We ran PBE on PtPd2IrSi4 [Pm] and found that its unit-cell volume (Z = 1) is 119.6 Å³.
We ran PBEsol on trigonal In₂AlP₃ (indium aluminum phosphide) [P3m1, #156] and found that its unit-cell volume is 141.9 Å³ and its number of atoms in the cell is 6.
We ran r2SCAN+D3(BJ) on orthorhombic I [Cmce] and found that its unit-cell volume (8 atoms) is 332.3 Å³.
When Na2MoO4 [Cmcm] is calculated with PBEsol, the unit-cell volume (28 atoms) is 420.3 Å³ and the volume per atom is 15.01 Å³.
When orthorhombic intermetallic Rh₂Ni₁₂CuAg [Cmmm, #65] is calculated with r2SCAN, the unit-cell volume is 369.0 Å³ and the number of formula units Z is 2.
When tetragonal intermetallic Mo₅Cu [P4/mmm, #123] is calculated with LDA, the unit-cell volume (Z = 1) is 87.02 Å³.
When orthorhombic Ni₄B₃ (nickel boride) [Pnma, #62] is calculated with AM05, the unit-cell volume (28 atoms) is 227.6 Å³ and the volume per atom is 8.130 Å³.
When Sn2SiGe3N8 [Pm] is calculated with PBEsol, the unit-cell volume is 183.1 Å³ and the number of formula units Z is 1.
When AlB2-type LuB₂ is calculated with r2SCAN, the unit-cell volume (Z = 1) is 33.33 Å³ and the volume per atom is 11.11 Å³.
We ran PET-OMAD-S (machine-learned potential) on Te [Pm-3m] and found that its unit-cell volume is 31.12 Å³ and its number of atoms in the cell is 1.
When orthorhombic PdP₄S₅ [Pbca, #61] is calculated with r2SCAN+rVV10, the unit-cell volume is 1988 Å³, the number of formula units Z is 8 and the volume per atom is 24.85 Å³.
We ran HSE06 on monoclinic Y₂Si₃Ge₃ [C2/m, #12] and found that its unit-cell volume is 628.8 Å³, its number of formula units Z is 4 and its volume per atom is 19.65 Å³.
We ran PET-OMat-S (machine-learned potential) on monoclinic In₂GaP₂Sb [Cm, #8] and found that its unit-cell volume (Z = 2) is 328.4 Å³.
When trigonal Ta₅NbS₆ (tantalum niobium sulfide) [P3̄1m, #162] is calculated with PBEsol, the unit-cell volume (12 atoms) is 179.7 Å³.
When rhombohedral intermetallic LaNi₂In [R3̄m, #166] is calculated with PBEsol, the unit-cell volume (hexagonal axes) is 232.9 Å³ and the number of atoms in the cell is 12.
When Sr3CaZr4O12 [P-42m] is calculated with rigid-ion Morse (force field), the unit-cell volume is 278.3 Å³ and the number of formula units Z is 1.
When Zr3Ag2Zn2 [I4/mmm] is calculated with r2SCAN, the unit-cell volume (Z = 2) is 260.1 Å³.
We ran optB88-vdW on trigonal Cd₂ZnSb₂ (cadmium zinc antimonide) [P3m1, #156] and found that its unit-cell volume (5 atoms) is 130.4 Å³ and its volume per atom is 26.07 Å³.
When cubic intermetallic RuSn [Pm3̄m, #221] is calculated with sX-LDA, the unit-cell volume (2 atoms) is 32.04 Å³.
When hexagonal NaLiO₂ (sodium lithium oxide) [P6̄m2, #187] is calculated with PBEsol, the unit-cell volume is 43.69 Å³ and the number of formula units Z is 1.
We ran MACE-MPA-0 (machine-learned potential) on tetragonal Sc₂FeGe₄Sn₂ [I4/mmm, #139] and found that its unit-cell volume is 350.7 Å³ and its number of formula units Z is 2.
We ran r2SCAN+rVV10 on orthorhombic CsAu₃S₂ (cesium gold sulfide) [Cmcm, #63] and found that its unit-cell volume (24 atoms) is 682.8 Å³ and its volume per atom is 28.45 Å³.
When tetragonal YbZrWO₆ (ytterbium zirconium tungsten oxide) [P4mm, #99] is calculated with PBEsol, the unit-cell volume is 121.2 Å³ and the number of atoms in the cell is 9.
We ran PET-OMat-S (machine-learned potential) on Al3O4 [Fd-3m] and found that its unit-cell volume (Z = 8) is 556.2 Å³ and its volume per atom is 9.933 Å³.
We ran r2SCAN on orthorhombic intermetallic Y₆Pt₂In [Immm, #71] and found that its unit-cell volume is 970.6 Å³, its number of formula units Z is 4 and its volume per atom is 26.96 Å³.
When tetragonal intermetallic CaMg₂Ag₃ [P4/mmm, #123] is calculated with MACE-MPA-0 (machine-learned potential), the unit-cell volume is 124.9 Å³ and the number of atoms in the cell is 6.
When hexagonal intermetallic NbIrLi [P6̄2m, #189] is calculated with PET-OMat-S (machine-learned potential), the unit-cell volume (Z = 3) is 135.3 Å³.
When tetragonal MoOSe [P4/nmm, #129] is calculated with PBEsol, the unit-cell volume is 89.37 Å³, the number of atoms in the cell is 6 and the volume per atom is 14.89 Å³.
When hexagonal Ti₃Ir₂Ge₃ (titanium iridium germanide) [P6̄2m, #189] is calculated with PBEsol, the unit-cell volume (Z = 1) is 124.0 Å³.
When hexagonal Rb₂Te (rubidium telluride) [P6₃/mmc, #194] is calculated with revPBE+D3(BJ), the unit-cell volume is 250.3 Å³ and the number of formula units Z is 2.
We ran PET-OMat-S (machine-learned potential) on rhombohedral MgMnO₂ (magnesium manganese oxide) [R3m, #160] and found that its unit-cell volume (hexagonal axes, 24 atoms) is 318.7 Å³.
We ran r2SCAN on tetragonal intermetallic ScReSn₄ [I4/mcm, #140] and found that its unit-cell volume (24 atoms) is 533.0 Å³.